r2SCAN meta-GGA gives rhombohedral strontium mercury fluoride SrHgF$_{3}$ in R3c a unit cell volume (hexagonal axes, Z = 6) of 563.9 Å³. r2SCAN meta-GGA gives LaYCu2Sn2 in P3m1 a unit cell volume (Z = 1) of 139.1 Å³.